ordered Mg0.5Cd0.5Te [Pmn21], vacancy on the Cd sublattice (VCd) by r2SCAN+rVV10 with HSE06 band edges -> transition level above valence band (-1/-2) 1.13 eV, transition level below conduction band (-1/-2) 1.23 eV